Q: What does DFT-PBEsol give for trigonal B4P3Sb [P3m1]?
A: The volume of the conventional unit cell is 104.2 Å³ and the number of atoms in the cell is 8.

Q: What does DFT-PBE give for orthorhombic BaAu2ZrSe4 [Imm2]?
A: The volume of the conventional unit cell (Z = 2) is 509.0 Å³.

Q: What does PET-OMat-S (machine-learned potential) give for monoclinic Ag4AlIn3Te8 [C2]?
A: The volume of the conventional unit cell is 1092 Å³ and the number of atoms in the cell is 32.

Q: What does PET-OMat-S (machine-learned potential) give for trigonal W2MoGeC4 [P3m1]?
A: The volume of the conventional unit cell is 102.2 Å³, the number of formula units Z is 1 and the volume per atom is 12.77 Å³.